Simulation summary

At the r²SCAN level, NbNaO$_2$F$_2$ [P2$_1$/c, No. 14] shows a bulk modulus of 49 GPa.